Calculated properties

Calculations on RbCuO (I4/mmm) with PET-OMAD-S (machine-learned potential) yield a conventional cell volume of 513.3 Å³ and a number of formula units Z of 8.